First-principles data

I41/amd Sn(100) on F-43m VFeSb(110)
functional: r2SCAN+rVV10
remark: this method failed a lab check: work of separation
work of separation: 1.80 J/m²

CuScO$_2$ (10$\bar{1}$0)/AlInN$_2$ (010) [wurtzite (10-10)] interface
functional: r2SCAN+rVV10
work of separation: 0.986 J/m²
shortest distance across: 2.07 Å
interface dipole: 0.159 eV

P63/mmc RhTe(10-10) on Fm-3m Cu(111), fit 2
functional: r2SCAN+rVV10
work of separation: 1.45 J/m²
shortest distance across: 2.40 Å
contact potential: -0.132 eV

Mg$_2$Si (111)/CaI$_2$ (0001) interface
functional: r2SCAN+rVV10
work of separation: 0.233 J/m²
shortest distance across: 3.17 Å
interface dipole: 0.428 eV

Al (001)/Sc-terminated ScB$_2$ (0001) (aluminium diboride type) interface
functional: r2SCAN+rVV10
work of separation: 3.05 J/m²
work of adhesion (at most twice the metal's surface energy): 2.39 J/m²
contact angle: 0 degrees
spacing: 2.38 Å

R-3m RbLuO2(0001) on R-3m YOF(0001)
functional: r2SCAN+rVV10
work of separation: 0.193 J/m²
shortest distance across: 3.06 Å
interface dipole: -0.271 eV

TaB (001)/Sr$_2$Nb$_5$O$_9$ (001) interface
functional: r2SCAN+rVV10
work of separation: 2.76 J/m²
shortest distance across: 2.09 Å
contact potential: 0.699 eV

Sn (100)/InBi (102) interface
functional: r2SCAN+rVV10
work of separation: 0.55 J/m²
shortest distance across: 2.91 Å
contact potential: -0.05 eV